First-principles data

Crystal & Symmetry & Case & Theory & Remark & Result \\
\hline
trigonal lanthanum lutetium oxide (LaLuO$_3$) & P3m1 & biaxially strained by +0.8% in the (11$\bar{2}$0) plane & PBEsol & doubtful & hole mass (harmonic mean over directions) 1.148 m_e \\
rhombohedral carbon diselenide (CSe$_2$) & R$\bar{3}$c & - & TASK & - & hole mass (harmonic mean over directions) 2.195 m_e \\
hexagonal HgS$_2$Zn & P6$_3$mc & - & LDA & - & hole mass (harmonic mean over directions) 0.165 m_e; shear modulus (Hill average) 23.68 GPa; Young's modulus (Hill average) 64.10 GPa; elastic constant C11 98.98 GPa; elastic constant C12 56.72 GPa \\
rhombohedral O$_9$Pb$_3$Sc$_4$ & R3 & - & r²SCAN & - & hole mass (harmonic mean over directions) 1.315 m_e \\
MgPb2SeTe2 & Immm & - & WC & - & hole mass (harmonic mean over directions) 0.197 m_e \\
Y7InO12 & Pm & - & PBEsol & doubtful & hole mass (harmonic mean over directions) 2.223 m_e \\
monoclinic CaK$_2$Se$_4$Zr & P2/m & - & r²SCAN & - & hole mass (harmonic mean over directions) 0.487 m_e \\
monoclinic C$_{10}$H$_4$Br$_4$N$_2$ & Cc & at 6 gigapascals & rVV10 & doubtful: the cell isn't fully relaxed & hole mass (harmonic mean over directions) 4.035 m_e \\